Crystal	Space group	Case	observed	Functional	Result
Rb2CuMnCl6	P42/mnm	-	-	GGA-PBE	ΔE_f -1.35 eV per atom
Zn₂PBr	-	2D form, bilayer, 180° twist, Br on top of Zn	-	HSE	calculated smallest direct gap 0.944 eV
Mg5CdBi4	P-4m2	-	-	r²SCAN	ΔE_f -0.25 eV per atom
RhPdAg₂Cd₄	P4mm, #99	-	-	r2SCAN+rVV10	ρ_calc 10.47 g/cm3; energy relative to competing phases 22 meV atom⁻¹; E_coh 2.94 eV per atom; electronic DOS g(E_F) 0.30 per eV per atom
LiBF₄	I4̄, #82	wavelength: 532	-	at 532 nm, r2SCAN carried to HSE06's gap by Miller's rule	largest phase-matchable effective SHG coefficient at 532 nm 0.00 pm/V; squared phase-matched non-linear coefficient over refractive index cubed at 532 nm 0.00 pm²/V²; orientationally averaged second-order non-linear coefficient d for a 532 nm pump 0.08 pm/V; largest nonlinear optical coefficient d at 532 nm with all waves polarised in the same direction 0.11 pm/V
Cs₂IBr	P4/mmm, #123	-	-	GGA-PBEsol	atomic volume 51.7 Å³ per atom
Sr2Ir3Ga	R-3m	(0001) surface	-	r²SCAN	surface energy σ 0.84 J/m²
Ir₅Zn₂B₂As	P4/mbm, #127	-	-	a learned potential, Reuss's bound at 300 K, on a structure that the potential relaxed and DFT didn't	MLIP-predicted bulk modulus (Reuss average) at room temperature 239.1 GPa
berndtite (SnS₂)	P3̄m1, #164	2D form, thickness of 3 layers	SnS2 (P-3m1): surface ionisation energy = 6.54 eV	r2SCAN+D3(BJ)	E_vac − E_VBM 6.99 eV
HgTaF₆	C2/m, #12	-	-	the Bethe-Salpeter equation (on r2SCAN's bands)	BSE-calculated electron–hole binding energy of the lowest-lying spin-singlet exciton 2.156 eV; energy of the first bright exciton relative to the lowest singlet exciton 0.000 meV; energy spacing from the lowest singlet exciton (S_1) to the first nondark one 0.000 meV; total oscillator strength of the first bright excitonic transition 2.09 per nm³; first bright exciton's oscillator strength in its most strongly absorbed polarisation 6.3 per nm³; ΔE_ST 1356.9 meV
HO–Si–NH–Si–CN dimers at −1% strain	-	-	-	r2SCAN ΔSCF with a full core hole	N 1s binding energy shift -0.73 eV; left-atom Si 2p BE shift 1.10 eV
half-Heusler TiPtGe	F4̄3m, #216	under an applied pressure of 6 GPa	-	GGA-PBEsol	calculated smallest direct gap 1.875 eV